formula; space group; theory; CIELAB lightness L*; a* (CIELAB colour); b*; C*_ab
Pu5Si3; I4/mcm; r²SCAN; 76; -1; 0.00; 1
hexagonal Al9Ru2Ca; P6/mmm; r²SCAN; 80; -3; 0.00; 3
tetragonal RhMoTiZr; P4mm; r²SCAN; 81; -2; 6; 6
rhombohedral ZnCo3Zr2; R-3m; r²SCAN; 80; 0.00; 1; 1